{"compound": "Tl2SrSb4Si4O20", "space_group": "Pc", "method": "r2SCAN+rVV10", "unit cell volume (62 atoms) [Å³]": 884.7}
{"compound": "CdZn3Te4", "space_group": "R3m", "method": "PBEsol", "cell volume (hexagonal axes) [Å³]": 705.6, "number of formula units Z": 3, "volume per atom [Å³]": 29.40}
{"compound": "ZrTa2W", "space_group": "P4/mmm", "method": "vdW-DF-cx", "cell volume V [Å³]": 73.03, "number of formula units Z": 1}
{"compound": "half-Heusler LiAlSn", "method": "r2SCAN", "cell volume V (Z = 4) [Å³]": 263.5}
{"compound": "Ca4PdSe3", "space_group": "R-3m", "method": "r2SCAN+rVV10", "unit cell volume (hexagonal axes) [Å³]": 613.4, "number of formula units Z": 3, "volume per atom [Å³]": 25.56}
{"compound": "Fe", "space_group": "I4/mmm", "method": "PBE", "unit-cell volume (2 atoms) [Å³]": 21.53, "volume per atom [Å³]": 10.76}
{"compound": "Ba2TiSnO6", "space_group": "Fm-3m", "method": "LDA", "unit cell volume [Å³]": 521.5, "number of atoms in the cell": 40, "volume per atom [Å³]": 13.04}
{"compound": "Y8Si5C", "space_group": "I-4", "method": "PET-OMat-S (machine-learned potential)", "unit cell volume [Å³]": 650.4, "number of atoms in the cell": 28}
{"compound": "RbZn2Bi2", "space_group": "I4/mmm", "method": "r2SCAN+rVV10", "unit cell volume (10 atoms) [Å³]": 298.3, "volume per atom [Å³]": 29.83}
{"compound": "CuCd2GaSeS3", "space_group": "Cm", "method": "r2SCAN", "conventional cell volume [Å³]": 361.6, "number of formula units Z": 2, "volume per atom [Å³]": 22.60}
{"compound": "Zn7S4Se3", "space_group": "R3m", "method": "PBEsol", "conventional cell volume (hexagonal axes, 42 atoms) [Å³]": 863.2}
{"compound": "ScInBr6", "space_group": "Fm-3m", "method": "PBEsol", "unit cell volume [Å³]": 1180, "number of atoms in the cell": 32, "volume per atom [Å³]": 36.86}
{"compound": "NbOsSn", "space_group": "F-43m", "method": "r2SCAN", "volume of the unit cell (Z = 4) [Å³]": 241.2}
{"compound": "Cs2ZnGeCl6", "space_group": "Fm-3m", "method": "HISS", "remark": "doubtful: the cell's symmetry or starting geometry may have kept it from a lower structure", "unit-cell volume (Z = 4) [Å³]": 1088}
{"compound": "Pb3Fe2(PO4)4", "space_group": "P2_1/c", "method": "r2SCAN+U", "volume of the unit cell (Z = 2) [Å³]": 686.0, "volume per atom [Å³]": 13.72}
{"compound": "Cd3Sc3Sb3SeS2", "space_group": "Cm", "method": "BEEF-vdW", "unit cell volume (Z = 2) [Å³]": 776.8}
{"compound": "SnSi2GeO8", "space_group": "C2", "method": "PBEsol", "unit cell volume [Å³]": 368.4, "number of atoms in the cell": 24}
{"compound": "NaCuZrS3", "space_group": "Cmcm", "method": "PBEsol", "conventional cell volume [Å³]": 454.8, "number of formula units Z": 4}
{"compound": "Sr2Cu6As5", "space_group": "I4/mmm", "method": "r2SCAN", "cell volume (26 atoms) [Å³]": 464.9}
{"compound": "Mn2CrSbO6", "space_group": "R3", "method": "r2SCAN+U", "conventional cell volume (hexagonal axes) [Å³]": 340.5, "number of formula units Z": 3}
{"compound": "Rb2PtCl4", "space_group": "P4/mmm", "method": "PET-OMAD-S (machine-learned potential)", "conventional cell volume (7 atoms) [Å³]": 221.5}
{"compound": "ScAsTe", "space_group": "Pnma", "method": "r2SCANh", "conventional cell volume [Å³]": 268.8, "number of formula units Z": 4}
{"compound": "Y2RuAg", "space_group": "P4/mmm", "method": "r2SCAN", "unit cell volume [Å³]": 87.00, "number of atoms in the cell": 4}
{"compound": "RbLi2InF6", "space_group": "R-3", "method": "PBEsol", "volume of the conventional unit cell (hexagonal axes) [Å³]": 475.2, "number of atoms in the cell": 30}